DFT results

| Compound | Symmetry | Theory | Remark | Result |
|---|---|---|---|---|
| CdMn2Cl6 | P-31m | r2SCAN+U+rVV10 | - | magnetic moment 0.00 μB per formula unit |
| NaV4O8 | P-1, no. 2 | r2SCAN+U | the magnetic order is undecided | magnetic moment per formula unit 5.00 μB |
| Sc2IrCo | Fm-3m, no. 225 | r2SCAN | - | magnetic moment per formula unit 0.36 μB |
| K2NbVO6 | P4/mmm | PBE+U | - | total moment μ_tot 0.00 μB per formula unit |
| ErHg2Sn | P4/mmm, no. 123 | r2SCAN+rVV10 | 4f moments left out | total spin moment 0.00 μB/formula unit |
| Ca2Fe2Ge2N | C2/m | r2SCAN | - | magnetic moment 0.00 μB per formula unit |
| CsNiCl3 | P6_3/mmc, no. 194 | r2SCAN+rVV10 | - | total magnetic moment 0.00 μB per formula unit |
| NpRu2Si2 | I4/mmm, no. 139 | PBEsol | other calculations of this phase find no net moment | net magnetic moment per f.u. 3.42 μ_B |
| ZrTa2V6 | P-3m1, no. 164 | PBE | - | total magnetic moment per formula unit 0.00 μB |
| Na8S3 | R-3m | PBEsol | - | total spin moment per formula unit 0.00 μB |
| V2Os | I4/mmm | PBE | - | magnetic moment per formula unit 0.00 μB |
| Ca2HgWO6 | P2_1/c, no. 14 | r2SCAN+rVV10 | - | total spin moment 0.00 μB/formula unit |
| rhombohedral CrCl3 | R-3, no. 148 | rVV10 | - | total spin moment per formula unit 3.0 μB |
| fluorite-type FeSi2 | - | RPBE | doubtful | total moment μ_tot 0.33 μB per formula unit |
| VW6O12 | P1 | r2SCAN | - | magnetic moment 0.00 μB/formula unit |
| Rb4LiInSn3 | Cc | r2SCAN | - | magnetic moment 0.00 μB/formula unit |
| In3Te | Imma | r2SCAN+rVV10 | - | total magnetic moment per formula unit 0.00 μB |
| SrBi2S4 | R-3m, no. 166 | r2SCAN | - | total magnetic moment 0.00 μB/formula unit |
| Nb2Mn3Al | P4/mmm, no. 123 | PBEsol | another spin order may be lower | net magnetic moment 1.58 μB per formula unit |
| Co5Cu3 | Fmm2, no. 42 | PBE | another spin order may be lower | magnetic moment 8.09 μB per formula unit |
| LaNi2Zn3 | Pnma, no. 62 | r2SCAN | - | net moment 0.00 μB/formula unit |
| Zr2CSe MAX phase | - | PBEsol | - | net magnetic moment 0.00 μB/formula unit |
| GaV(BO3)2 | R-3 | r2SCAN | - | total moment μ_tot 2.0 μB per formula unit |
| ScTiGe | P4/nmm, no. 129 | PBEsol | - | total spin moment per formula unit 0.00 μB |
| In2Hf4N3 | P-3m1, no. 164 | r2SCAN | - | magnetic moment 0.00 μB per formula unit |
| Pr2HfN2S2 | I4/mmm, no. 139 | TASK | another spin order may be lower | magnetic moment per formula unit 4.00 μB |
| Mn3Sn | P6_3/mmc, no. 194 | PBE | - | magnetic moment per formula unit 0.00 μB |
| La2FeTiO6 | Fm-3m, no. 225 | PBEsol | another spin order may be lower | magnetic moment per formula unit 4.0 μB |
| Ni2SnGe | Pmmn, no. 59 | r2SCAN | - | total moment μ_tot 0.00 μB per formula unit |
| PdFe2 | Fmmm, no. 69 | AM05 | another spin order may be lower | net moment 5.77 μB/formula unit |
| Sc2Hf4O11 | P1, no. 1 | PBE | - | total moment μ_tot 0.00 μB per formula unit |
| double perovskite Ca2FeMoO6 | - | r2SCAN+U | - | magnetic moment 0.00 μB/formula unit |